r2SCAN+D3(BJ) run on CuTe (Fm-3m) finished: unit-cell volume = 159.1 Å³, number of atoms in the cell = 8